Calculated properties

Task: estimate the r2SCAN result for YPtSi₂ [Immm, No. 71].
Answer: theoretical energy gap including spin-orbit interaction 0.00 eV

Task: estimate the r2SCAN result for Sr₂Pt₃GeSi₄ [P4̄m2, No. 115].
Answer: theoretical energy gap including spin-orbit interaction 0.00 eV

Q: What does r2SCAN give for Hf₂ZnAs [P2₁/m, No. 11]?
A: The theoretical energy gap including spin-orbit interaction is 0.00 eV.

Q: What does r2SCAN give for IrPt₄Zn₅ [P4/mmm, No. 123]?
A: The theoretical energy gap including spin-orbit interaction is 0.00 eV.

Task: estimate the r2SCAN result for PdAu₂Bi [F4̄3m, No. 216].
Answer: theoretical energy gap including spin-orbit interaction 0.00 eV

Task: estimate the r2SCAN result for Hf₆IrSn₂ [P6̄2m, No. 189].
Answer: theoretical energy gap including spin-orbit interaction 0.00 eV

Task: estimate the HSE06 result for a random mixed crystal of Ge₀.₆₁₉Ti₀.₃₈₁O₂ [P4₂/mnm, No. 136].
Answer: theoretical energy gap including spin-orbit interaction 3.49 eV